* BaTcBr6 (C2/m): r2SCAN+rVV10 shifted to the HSE06 gap theoretical onset above band gap 0.28 eV, onset of direct absorption at 10 per μm 2.77 eV, direct absorption at 589 nm 0.00 per μm, efficiency of an ideal solar cell 0.5 μm thick by direct absorption 10.9 %
* IrPd2Zn3Ga3 (P-62m): DFT-r2SCAN elastic constant (C11) 214 GPa, elastic constant (C12) 145 GPa, elastic constant (C13) 106 GPa, elastic constant (C33) 140 GPa, elastic constant (C44) 50.6 GPa